Au2HfIn (Fm-3m) by DFT-r2SCAN => interband contribution to ε2 at 0.5 eV 13, interband contribution to ε2 at 0.75 eV 12, interband contribution to ε2 at 1 eV 18, interband contribution to ε2 at 1.25 eV 22, interband contribution to ε2 at 1.5 eV 41, interband contribution to ε2 at 2 eV 23
Pd6Sn2As (P-62m) by PBEsol + spin-orbit coupling => phonon energy ħω below which 50% of the resistivity ρ(77 K) arises 6.6 meV
Ag3FeCl2F6 (C2/m) by r²SCAN+U => bulk resistivity times mean free path along the axis where the product is largest 228 ×10⁻¹⁶ Ω m², spin polarization of the current 6 %
PbCd3S4 (Cm), under biaxial strain of +3% in the (100) plane, other dimensions fixed by MACE-MPA-0 (machine-learned potential) => total energy per atom referenced to zero strain 11.93 meV/atom, mean in-plane stress σ∥ (positive = tensile) 2.190 GPa
ordered MgTe0.75S0.25 (Pmn21), V_Te center, Wyckoff position 2a (0, 0.16, 0.61) by r²SCAN+rVV10 with HSE06 band edges (remark: further charges may be stable) => 0–0 transition energy for hole capture starting from charge state 0 1.79 eV, emission FWHM at 300 K for hole capture in charge state 0 0.59 eV
CsLiNbCl6 (P-31c) by r²SCAN+rVV10 => cell volume per atom 30.8 Å3/atom
ZrTaMnFe (F-43m) by DFT-r2SCAN => DOS at EF with SOC 0.35 per eV per atom, spin-orbit-corrected cohesive energy E_coh 5.23 eV per atom
SrLa5Zn4 (P4/mmm) by DFT-r2SCAN => La 5d orbital occupancy per atom 2.6, barycentre of the filled part of the La 5d band referenced to the Fermi energy -1.41 eV, La 4f orbital occupancy per atom 0.1, barycentre of the filled part of the La 4f band referenced to the Fermi energy -0.91 eV, Zn 3d orbital occupancy per atom 9.9, barycentre of the filled part of the Zn 3d band referenced to the Fermi energy -7.17 eV
CuScOTe (P4/nmm) by DFT-r2SCAN => EFG Vzz (Cu) -0.37 ×10²¹ V/m², EFG asymmetry parameter η at the Cu site 0.00, magnitude of e²qQ/h at the Cu site 1.98 MHz, highest nuclear quadrupole resonance frequency of copper 0.988 MHz, EFG Vzz (Sc) 4.97 ×10²¹ V/m², EFG asymmetry parameter η at the Sc site 0.00
ScW2Mo3 (P4/mmm) by DFT-r2SCAN => mean Sc Bader volume 10.9 Å^3, mean W Bader volume 16.8 Å^3, mean Mo Bader volume 18.2 Å^3
CdAlSbTe (R3m) by DFT-r2SCAN => net magnetic moment μ 0.00 μB/atom
BaCuSiTe3 (Pc) by strained cells' stresses (r²SCAN+rVV10) => longitudinal modulus used as AMSET input 47 GPa
CuGaTeS (Cc) by DFT-r2SCAN => frequency of the highest polar LO mode 346 1/cm
NaZnTeH (R-3m) by DFT-r2SCAN => cell volume per atom 21.6 Å3/atom
CuAl3 (Pm-3m) by PET-OMat-S (machine-learned potential) => cell volume per atom 15.0 Å3/atom
Mg(10-10) deposited on TcP3(100) by r²SCAN+rVV10 => minimum interfacial distance 2.61 Å, interface dipole barrier -1.24 eV